{"compound": "monoclinic LaVO4", "system": "vanadium-site Hf (Hf_V), on 1 of 4 sublattice sites", "method": "DD-r2SCANH", "computed energy gap between occupied and unoccupied states [eV]": 3.506, "cell spin magnetic moment [μB]": 1, "largest atomic spin magnetic moment [μB]": 0.811}